{"compound": "InSb3Te6", "space_group": "P21/m", "method": "r2SCAN+rVV10 shifted to the HSE06 gap", "refractive index n (λ → ∞)": 4.84, "electronic dielectric constant": 23.4, "real refractive index (589 nm)": 5.13, "optical anisotropy Δn in the long-wavelength limit": 0.873, "Δn at 589 nm": 0.781, "threshold energy for direct absorption of 1 per micrometer [eV]": 0.69}
{"compound": "amorphous B56La26Si18 oxide", "method": "r2SCAN+rVV10", "remark": "a learned potential made the glass", "mass density ρ_m [g cm⁻³]": 3.635, "E [GPa]": 61.127, "avg. CN of cations": 4.496, "average bond length [Å]": 1.941, "formation energy per atom [eV atom⁻¹]": -2.989}
{"compound": "triclinic ZnIn2Te3Se", "space_group": "No. 1", "method": "r2SCAN+rVV10 and r2SCAN", "remark": "signs depend on the cell's orientation", "d11 [pC/N]": -1.1, "d12 [pC/N]": 0.6, "d13 [pC/N]": 0.5, "d14 [pC/N]": -5.0, "d15 [pC/N]": -0.7, "d16 [pC/N]": -0.5}
{"compound": "α-Al2O3", "method": "DFT (r2SCAN)", "gravimetric heat capacity (T = 300 K) [J/g·K]": 0.786}
{"compound": "rhombohedral Tl2CaP2O6", "space_group": "No. 166", "method": "DFT (r2SCAN)", "energy above the hull (EAH) [meV atom⁻¹]": 29, "cohesive energy (E_coh) [eV atom⁻¹]": 4.98, "mass per unit volume [g cm⁻³]": 5.90, "ΔE_f with SOC [eV atom⁻¹]": -2.214}
{"compound": "MgAgSb", "space_group": "I-4c2", "method": "r2SCAN+rVV10", "E_f [eV atom⁻¹]": -0.3}
{"compound": "amorphous As28Ge17Se55", "method": "r2SCAN+rVV10", "remark": "a learned potential made the glass", "mass density ρ_m [g cm⁻³]": 4.346, "E [GPa]": 17.041, "mean number of nearest neighbours": 2.620, "average bond length [Å]": 2.417, "formation energy per atom [eV atom⁻¹]": -0.103}
{"compound": "rhombohedral Ba2La2Bi3", "space_group": "No. 166", "method": "DFT (r2SCAN)", "mass per unit volume [g cm⁻³]": 6.15, "decomposition energy (negative if stable) [meV atom⁻¹]": 105, "cohesive energy (E_coh) [eV atom⁻¹]": 3.79}
{"compound": "MgAlCrS4", "space_group": "Imma", "method": "DFT (r2SCAN)", "average on-site harmonic force constant for magnesium [N/m]": 119, "average on-site harmonic force constant for aluminum [N/m]": 137, "average on-site harmonic force constant for chromium [N/m]": 194, "average on-site harmonic force constant for sulfur [N/m]": 150}
{"compound": "amorphous Hf40Te60 oxide", "method": "r2SCAN+rVV10", "remark": "a learned potential made the glass", "mass density ρ_m [g cm⁻³]": 6.581, "E [GPa]": 66.0, "avg. CN of cations": 4.82, "average bond length [Å]": 2.029, "formation energy per atom [eV atom⁻¹]": -2.14}
{"compound": "delta-Pd2Al3", "system": "at 4.5 GPa", "method": "DFT (LDA)", "lowest ω_opt(Γ) (< 0 if imaginary) [1/cm]": 159.1}
{"compound": "monoclinic NaScAs2O7", "space_group": "No. 5", "method": "DFT (r2SCAN)", "average Bader volume of Na [Å^3]": 8.5, "average Bader volume of Sc [Å^3]": 8.5, "average Bader volume of As [Å^3]": 7.5, "average Bader volume of O [Å^3]": 15.9}